Calculated properties

With DFT (PBEsol), we obtain for WCdSe4 (P2/c, monoclinic) an average distance from the Cd site to its 6 nearest neighbors of 2.790 Å.